Simulation summary

formula, space group, method, bulk modulus B_0 [GPa]
CdP4O11, "P-1, no. 2", DFT-r2SCAN, 29
In2IrHf6, "P-62m, no. 189", DFT-r2SCAN, 123